First-principles data

## NiSr3N3 (Cmcm)
DFT (LDA) results
net magnetic moment: 0.00 μB/formula unit

## EuHg3 (P63/mmc)
DFT (r2SCAN) results
net magnetic moment: 0.00 μB/formula unit

## VKCl6 (F-43m)
r²SCAN+rVV10 results
net magnetic moment: 0.00 μB/formula unit

## NbV3Cr4Al4 (P-3m1)
DFT (r2SCAN) results
remark: the magnetic order is undecided
net magnetic moment: 0.44 μB/formula unit

## BaBiBS4 (C2/m)
DFT (r2SCAN) results
net magnetic moment: 0.00 μB/formula unit

## KBaLuB2O6 (R3m)
DFT (r2SCAN) results
net magnetic moment: 0.00 μB/formula unit

## Zn2UGe2 (I4/mmm)
DFT (r2SCAN) results
remark: another spin order may be lower
net magnetic moment: 2.49 μB/formula unit

## Zn3Mg2Se5 (R3m)
DFT (r2SCAN) results
net magnetic moment: 0.00 μB/formula unit

## Ni5Sc (P6/mmm)
DFT (PBEsol) results
net magnetic moment: 1.29 μB/formula unit

## ReLi2Br2Cl4 (P-1)
hybrid DFT (HSE06) results
remark: not the ground state
net magnetic moment: 3.00 μB/formula unit

## ZrFe4As2 (Pnnm)
DFT (r2SCAN) results
net magnetic moment: 9.77 μB/formula unit

## Mg2Ca3Si2B12 (I4/mmm)
DFT (r2SCAN) results
net magnetic moment: 0.00 μB/formula unit